According to r2SCAN, AuAgBa2 (space group Pmc21) has a volume of 34.7 Å³/atom.

At the r2SCAN level, SeO2 (selenium dioxide) (space group Cc) shows a refractive indices for light polarised (at θ = 41° from z and φ = 180° from x) of 1.747, a refractive indices for light polarised (along b) of 1.914 and a refractive indices for light polarised (at θ = 49° from z and φ = 0° from x) of 1.951. In experiments on SeO2 (P42/mbc), the refractive index is 1.76 (at 589 nm, in the basal plane).

At the HSE06 level, Ag2BaSi2 (space group I4/mmm) shows a lowest optical phonon at the zone centre (negative if imaginary) of 72.53 cm⁻¹.

According to r2SCAN, Pd2Nb5Hf (space group Immm) (+2% biaxial strain in the (100) plane) has a lowest optical phonon at the zone centre (negative if imaginary) of 47.49 cm⁻¹.

According to DD-RSH-CAM, the Cu self-interstitial (Cu_{i}) in CuBSe2 (space group Pna21) has a transition level above valence band (+1/0) of 2.13 eV and a transition level below conduction band (+1/0) of 0.74 eV.

At the MACE-MPA-0 (machine-learned potential) level, CdCu2Sr2O2Se2 (space group I4/mmm) (remark: without LO-TO splitting) shows a highest zone-center phonon frequency of 580 cm-1.

At the r2SCAN level, the (20-1) SrCaO4 surface (space group C2/m) (top layer O, then Sr and, on the other side, top layer O, then Ca) shows a mean surface energy of 0.68 J/m² and a mean tensile surface stress averaged over directions of 0.8 N/m.

At the r2SCAN level, Ti2Np2O5S2 (space group I4/mmm) shows a mean Bader charge (Np) of 2.05 e, a mean Bader charge (Ti) of 2.27 e, a mean Bader charge (O) of -1.24 e and a mean Bader charge (S) of -1.23 e.